Calculated properties

Within r2SCAN+U, rhombohedral LiMnCrTi3(PO4)6 (No. 146) is found to have a volume of the unit cell (hexagonal axes) of 1320 Å³ and a number of atoms in the cell of 108.